Nd2N [R-3m] by DFT-r2SCAN -> density ρ 6.84 g cm⁻³, formation energy ΔE_cp relative to the most competing phases 42 meV per atom, Fermi-level density of states 0.37 per eV per atom
Ag2WS4 [P-42m] by r2SCAN+rVV10 -> E(VB) − E(VB−1) 0.57 eV
Ga4NSb3 [Pmm2] by DFT-HSE06 -> volume per atom 23.5 Å^3/atom
Si, Pt in an interstitial position (Pt_{i}), in the growth limit that most favours this defect by r2SCAN with HSE06 band edges (remark: further charges may be stable) -> energy of formation for net charge +3 with the electron chemical potential at the VBM 3.31 eV, energy of formation for net charge +2 with the electron chemical potential at the VBM 2.63 eV, energy of formation for net charge +1 with the electron chemical potential at the VBM 2.53 eV, energy of formation for net charge 0 with the electron chemical potential at the VBM 2.49 eV, energy of formation for net charge -1 with the electron chemical potential at the VBM 3.99 eV
Sr2Pd3AgAs4 [P-4m2] by DFT-r2SCAN -> Sr 4d PDOS at E_F (states/eV/Sr atom) 0.18, Pd 4d PDOS at E_F (states/eV/Pd atom) 0.26, Ag 4d PDOS at E_F (states/eV/Ag atom) 0.082, As 4s PDOS at E_F (states/eV/As atom) 0.031, As 4p PDOS at E_F (states/eV/As atom) 0.36
La6Bi2As3Te [C2/m] by r2SCAN+rVV10 -> stiffness coefficient c46 -9.7 GPa
La2Rh2Sn [P4/mbm] by DFT-r2SCAN -> E_form -0.84 eV per atom
La3Pd3Si [C2/m] by DFT-r2SCAN -> La 5d PDOS at E_F (states/eV/La atom) 0.92, La 4f PDOS at E_F (states/eV/La atom) 0.086, Pd 4d PDOS at E_F (states/eV/Pd atom) 0.14, Si 3p PDOS at E_F (states/eV/Si atom) 0.43
MoMnIrNi [Pmmm] by r2SCAN+rVV10 (remark: doubtful) -> E_form -0.18 eV per atom
K2TcBr5Cl [I4mm] by r2SCAN+SOC -> orbital magnetic moment of chlorine with spins along c 0.000 μB, orbital magnetic moment of chlorine with spins along [1 −1 0] 0.003 μB
Nb3WO8 [Pm-3m], uniaxial strain ∥ [111]: +2.4% by DFT-r2SCAN (remark: doubtful) -> lowest zone-centre optic mode frequency (negative when imaginary) -194.2 1/cm